Calculated properties

TbNi4Pb6 (I-42m, no. 121) by DFT (PBE) => unit-cell volume 483.6 Å³, number of formula units Z 2, volume per atom 21.98 Å³